DFT results

AlBaGeF [P4/nmm, No. 129] / DFT (r2SCAN) / unit cell volume (Z = 2) 176.8 Å³